First-principles data

Within r²SCAN+rVV10, palladium diantimonide (100) grown on silver indium oxide (01-12) (remark: this method failed a lab check: work of separation) is found to have a work of separation per unit area of 0.792 J/m2. Within r²SCAN+rVV10, copper (100) grown on hafnium oxide (010) (Pbca) (remark: this method failed a lab check: work of separation) is found to have a work of separation per unit area of 1.52 J/m2. YGe3 (001) grown on boron arsenide (111)B was studied in r²SCAN+rVV10 (remark: this method failed a lab check: work of separation), where its work of separation per unit area equals 1.79 J/m2. Within r²SCAN+rVV10, rhombohedral alumina (01-12) grown on zinc metasilicate (110) is found to have a work of separation per unit area of 1.55 J/m2, a smallest cross-interface atomic separation of 1.84 Å and an interface dipole Δ of 0.0637 eV. Within r²SCAN+rVV10, zirconium tritelluride (001) grown on RbPrSe2 (10-14) (remark: this method failed a lab check: work of separation) is found to have a work of separation per unit area of 0.362 J/m2. dicalcium silicide (011) grown on bismuth germanate (110) was studied in r²SCAN+rVV10, where its work of separation per unit area equals 2.30 J/m2, its smallest cross-interface atomic separation equals 2.18 Å and its interface dipole Δ equals -1.92 eV. SrGa4 (112) grown on CdZnTe2 (001) [zincblende (100)] was studied in r²SCAN+rVV10 (remark: this method failed a lab check: work of separation), where its work of separation per unit area equals 0.821 J/m2. iridium (100) grown on Al6Ge5 (11-20) was studied in r²SCAN+rVV10 (remark: this method failed a lab check: work of separation), where its work of separation per unit area equals 5.44 J/m2. thallium(I) oxide (0001) grown on titanium dioxide (100) (P42/mnm) was studied in r²SCAN+rVV10, where its work of separation per unit area equals 0.298 J/m2, its smallest cross-interface atomic separation equals 3.17 Å and its interface dipole Δ equals -0.687 eV. Within r²SCAN+rVV10, magnesium metavanadate (001) grown on SiGe (110) is found to have a work of separation per unit area of 0.74 J/m2, a smallest cross-interface atomic separation of 1.72 Å and an interface dipole Δ of -0.28 eV. Within r²SCAN+rVV10, lithium iodide (100) grown on zinc indium selenide (001), lattice match 2 is found to have a work of separation per unit area of 0.531 J/m2, a smallest cross-interface atomic separation of 2.48 Å and an interface dipole Δ of -0.572 eV. yttrium nitride (100) grown on cadmium cyanamide (01-12) was studied in r²SCAN+rVV10, where its work of separation per unit area equals 1.21 J/m2, its smallest cross-interface atomic separation equals 2.40 Å and its interface dipole Δ equals -0.57 eV. Within r²SCAN+rVV10, xenon tetrafluoride (100) grown on molybdenum diselenide (0001) is found to have a work of separation per unit area of 0.204 J/m2, a smallest cross-interface atomic separation of 3.01 Å and an interface dipole Δ of 0.270 eV. Within r²SCAN+rVV10, HoMg (110) grown on aluminum (111), lattice match 3 is found to have a work of separation per unit area of 2.24 J/m2, a smallest cross-interface atomic separation of 2.74 Å and a contact potential difference of -0.294 eV. Within r²SCAN+rVV10, barium hexafluorogermanate (11-20) grown on magnesium fluoride (100) is found to have a work of separation per unit area of 0.350 J/m2, a smallest cross-interface atomic separation of 2.16 Å and an interface dipole Δ of -0.529 eV. tantalum (110) grown on indium oxide (110) was studied in r²SCAN+rVV10 (remark: this method failed a lab check: work of separation), where its work of separation per unit area equals 3.91 J/m2.